Al2MoRu3 (Cmmm) / DFT-r2SCAN / unit-cell volume: 165.7 Å³ / number of atoms in the cell: 12 / volume per atom: 13.80 Å³
half-Heusler TiPtSn (F-43m) / PET-OMAD-S (machine-learned potential) / unit cell volume (Z = 4): 232.9 Å³
AuCRhSr2 (P4/mmm) / DFT-r2SCAN / conventional cell volume (5 atoms): 115.2 Å³
Cl3CsIn (I4/m) / DFT (LDA) / unit-cell volume (Z = 20): 2903 Å³ / volume per atom: 29.03 Å³
B8CrW (Pmmm) / MACE-MPA-0 (machine-learned potential) / unit cell volume (10 atoms): 81.12 Å³ / volume per atom: 8.112 Å³
AgRb2S4V (Fddd) / PBE0 / cell volume (64 atoms): 1867 Å³
CaYInTe3 (P3m1) / DFT-r2SCAN / unit cell volume (Z = 1): 205.3 Å³
AlCoMnRh (F-43m) / DFT-r2SCAN / cell volume V: 206.7 Å³ / number of atoms in the cell: 16
Br2Cu2O4Sr3 (I4/mmm) / rev-vdW-DF2 / unit cell volume (22 atoms): 380.8 Å³
C6CdCs2FeN6 (Fm-3m) / LAK / unit cell volume: 1262 Å³ / number of atoms in the cell: 64
AsCdRb (P4/nmm) / DFT-r2SCAN / unit cell volume: 177.6 Å³ / number of atoms in the cell: 6
BHf (P2_1/m) / BEEF-vdW / volume of the unit cell: 51.89 Å³ / number of atoms in the cell: 4
Cd8S2Se3Te3 (P1) / vdW-DF-C09 / volume of the conventional unit cell (16 atoms): 475.2 Å³
GeO3Si (Pm-3m) / DFT-PBEsol / conventional cell volume (5 atoms): 46.01 Å³
Co5V (C2/m) / DFT-PBEsol (remark: doubtful) / conventional cell volume: 125.8 Å³ / number of formula units Z: 2
Au4CuSi (P4/mmm) / DFT-HSE06 / cell volume: 106.9 Å³ / number of atoms in the cell: 6
GeHfO8Si2 (Cmmm) / DFT-r2SCAN / unit cell volume (Z = 2): 224.2 Å³ / volume per atom: 9.340 Å³
hcp Rh (P6_3/mmc) / MACE-MPA-0 (machine-learned potential) / unit cell volume (2 atoms): 28.13 Å³
Sr2AuZn (P21/m) / PET-OMat-S (machine-learned potential) / unit cell volume: 248.4 Å³ / number of atoms in the cell: 8
S2Sb (C2/m) / r2SCAN+D3(BJ) / volume of the conventional unit cell: 572.9 Å³ / number of atoms in the cell: 24 / volume per atom: 23.87 Å³
La2OsRu2Ni (C2/m) / optPBE-vdW / conventional cell volume (Z = 2): 225.9 Å³
CuLi4NaSb2 (R3m) / DFT-r2SCAN / unit-cell volume (hexagonal axes, Z = 3): 421.4 Å³
FK3Nb2O6 (I4/mmm) / DFT-r2SCAN / cell volume (24 atoms): 347.8 Å³
Bi2Cl2MoW (P-6m2) / rVV10 / unit cell volume: 139.4 Å³ / number of formula units Z: 1 / volume per atom: 23.23 Å³